Simulation summary

Formula, Symmetry, Theory, Result
Be2GaN2Cl, "P-6m2, no. 187", MS2, unit cell volume (6 atoms) 59.73 Å³
Sc3Al, "Pm-3m, no. 221", HSE06, unit cell volume (Z = 1) 88.04 Å³; volume per atom 22.01 Å³
Mg2Rh2Si, "P4/mbm, no. 127", MACE-MPA-0 (machine-learned potential), cell volume (Z = 2) 161.0 Å³
Sc2GeO, P63/mmc, HSE06, volume of the conventional unit cell (Z = 2) 119.2 Å³; volume per atom 14.91 Å³
Ba2SrSi3O9, "R-3m, no. 166", r2SCAN, "volume of the unit cell (hexagonal axes, 45 atoms) 516.8 Å³"
BiSb3S6, "P21/m, no. 11", r²SCAN+rVV10, unit cell volume (Z = 2) 499.2 Å³; volume per atom 24.96 Å³
MnNbO4, "I41md, no. 109", r²SCAN+U, conventional cell volume 807.1 Å³; number of atoms in the cell 72
Ag2GaGeSe4, "I-4, no. 82", r²SCAN+rVV10, volume of the unit cell (Z = 2) 408.8 Å³; volume per atom 25.55 Å³